First-principles data

At the r²SCAN level, CuPd5Zn3 (#162) (spin-orbit: if heavy) shows a phonon-limited resistivity at 300 K along the most conductive direction (r2SCAN, with any spin-orbit correction) of 5.67 uOhm cm, a r2SCAN electrical resistivity anisotropy ratio (max/min, including any SOC correction) of 1.42, a phonon-limited resistivity at 77 K from the Ziman formula (r2SCAN, including any spin-orbit correction) of 1.18 uOhm cm, a phonon-limited TCR at 300 K (r2SCAN, including any SOC correction) of 0.351 % per K, an electron mean free time in the Drude model at 300 K of 33.9 fs and an intraband plasma energy at the r2SCAN level of 4.79 eV. According to r²SCAN, YZrPd6 (Fm-3m) (spin-orbit: if heavy) has a phonon-limited resistivity at 300 K along the most conductive direction (r2SCAN, with any spin-orbit correction) of 5.12 uOhm cm, a r2SCAN electrical resistivity anisotropy ratio (max/min, including any SOC correction) of 1.00, a phonon-limited resistivity at 77 K from the Ziman formula (r2SCAN, including any spin-orbit correction) of 0.80 uOhm cm, a phonon-limited TCR at 300 K (r2SCAN, including any SOC correction) of 0.360 % per K, an electron mean free time in the Drude model at 300 K of 56.9 fs and an intraband plasma energy at the r2SCAN level of 4.10 eV. According to r²SCAN, NbV2C2 (R-3m) has a phonon-limited resistivity at 300 K along the most conductive direction (r2SCAN, with any spin-orbit correction) of 16.10 uOhm cm. At the r²SCAN level, NTi2Zn MAX phase (spin-orbit: if heavy) shows a phonon-limited resistivity at 300 K along the most conductive direction (r2SCAN, with any spin-orbit correction) of 28.46 uOhm cm, a r2SCAN electrical resistivity anisotropy ratio (max/min, including any SOC correction) of 2.20, a Ziman resistivity ρ_e-ph at T = 77 K of 5.41 uOhm cm, a phonon-limited TCR at 300 K (r2SCAN, including any SOC correction) of 0.384 % per K, a r2SCAN Drude scattering time τ of electrons at 300 K, including any SOC correction of 10.6 fs and a plasma frequency ω_p (r²SCAN, with any spin-orbit correction) of 3.65 eV.